Crystal, Space group, System, Theory, Remark, Result
KMnCmWO6, P21, -, r2SCAN+U, -, avg. Bader vol. (K) 16.4 Å³; avg. Bader vol. (Mn) 9.9 Å³; ⟨V_Bader⟩(Cm) 16.4 Å³; avg. Bader vol. (W) 8.6 Å³; avg. Bader vol. (O) 12.9 Å³
monoclinic ZrScSr₂O₆, #12, -, DFT (r2SCAN), -, Sr 4d projected DOS at the Fermi level (states/eV per Sr atom) 0.073; Sc 3d projected DOS at the Fermi level (states/eV per Sc atom) 0.025; Zr 4d projected DOS at the Fermi level (states/eV per Zr atom) 0.020; O 2p projected DOS at the Fermi level (states/eV per O atom) 0.98
SnTa2O6, C2/m, holes, r2SCAN with spin–orbit coupling, -, thermoelectric power at 300 K and a carrier density of 1e+18 cm⁻³ 661 uV/K; thermoelectric power at 300 K and a carrier density of 1e+19 cm⁻³ 463 uV/K; thermoelectric power at 300 K and a carrier density of 1e+20 cm⁻³ 269 uV/K; thermoelectric power at 300 K and a carrier density of 1e+21 cm⁻³ 101 uV/K
β-silicon nitride, -, P on the Si site (P_Si), DFT (r2SCAN), some electrons of P_Si(-3) may be the host's own, (-1/-3) thermodynamic transition level above the valence band edge 4.32 eV